[r2SCAN] monoclinic Cd₂(AsO₄)F (#15): conventional cell volume = 909.4 Å³, number of atoms in the cell = 64
[r²SCAN+rVV10] orthorhombic K₃NbO₂(O₂)₂ (#42): conventional cell volume = 656.8 Å³, number of atoms in the cell = 40, volume per atom = 16.42 Å³
[PBE] orthorhombic Cs₂AgTaS₄ (cesium silver tantalum sulfide) (#70): conventional cell volume (Z = 8) = 2214 Å³
[BEEF-vdW] monoclinic HfPbSi₂CGe₃ (#8): conventional cell volume (Z = 2) = 346.2 Å³